DFT results

Within r²SCAN, Zn2Mg9Sr in #141 is found to have a minimum magnesium–zinc bond distance d_min of 2.87 angstrom and a minimum strontium–magnesium bond distance d_min of 3.71 angstrom.
Within r²SCAN+rVV10, C7H17NaO10 in P21 is found to have a minimum hydrogen–oxygen bond distance d_min of 0.97 angstrom, a minimum hydrogen–carbon bond distance d_min of 1.09 angstrom, a minimum carbon–oxygen bond distance d_min of 1.24 angstrom and a minimum sodium–oxygen bond distance d_min of 2.28 angstrom.
CsGd(SO4)2 in R32 was studied in r²SCAN, where its minimum sulfur–oxygen bond distance d_min equals 1.45 angstrom, its minimum gadolinium–oxygen bond distance d_min equals 2.30 angstrom and its minimum cesium–oxygen bond distance d_min equals 3.16 angstrom.
CuIrCoSi in #216 was studied in r²SCAN, where its minimum cobalt–copper bond distance d_min equals 2.49 angstrom, its minimum cobalt–silicon bond distance d_min equals 2.49 angstrom and its minimum iridium–copper bond distance d_min equals 2.49 angstrom.
Within r²SCAN+U, WFr2F7 in #15 is found to have a minimum tungsten–fluorine bond distance d_min of 1.92 angstrom and a minimum francium–fluorine bond distance d_min of 2.96 angstrom.
Within r²SCAN+rVV10, Ag6BrCl5 in #156 is found to have a minimum silver–chlorine bond distance d_min of 2.58 angstrom and a minimum silver–bromine bond distance d_min of 2.61 angstrom.
InNbRh2 in #225 was studied in r²SCAN, where its minimum rhodium–indium bond distance d_min equals 2.76 angstrom and its minimum rhodium–niobium bond distance d_min equals 2.76 angstrom.
Within r²SCAN, Yb2O2CN2 in #164 is found to have a minimum carbon–nitrogen bond distance d_min of 1.23 angstrom and a minimum ytterbium–oxygen bond distance d_min of 2.19 angstrom.
Pd3Ni3Ti2 in #47 was studied in r²SCAN, where its minimum titanium–nickel bond distance d_min equals 2.60 angstrom, its minimum nickel–palladium bond distance d_min equals 2.61 angstrom and its minimum Pd–Pd interatomic distance equals 2.66 angstrom.
Within r²SCAN, Yb5Ge4 in #62 is found to have a minimum Ge–Ge interatomic distance of 2.56 angstrom and a minimum ytterbium–germanium bond distance d_min of 2.88 angstrom.
Within r²SCAN, CsBa2Ni2H11 in I4/mmm is found to have a minimum nickel–hydrogen bond distance d_min of 1.52 angstrom, a minimum barium–hydrogen bond distance d_min of 2.76 angstrom and a minimum cesium–hydrogen bond distance d_min of 2.99 angstrom.
Within r²SCAN, Au2CoLa5 in #55 is found to have a minimum lanthanum–cobalt bond distance d_min of 2.64 angstrom and a minimum lanthanum–gold bond distance d_min of 3.09 angstrom.